DFT results

r2SCAN gives SrHfB₂C₂(11-20) (P-3m1, No. 164) (t_film = 4.4 Å) an electronic DOS in a window of about ±0.2 eV centered on the Fermi energy of 0.474 states/eV per atom.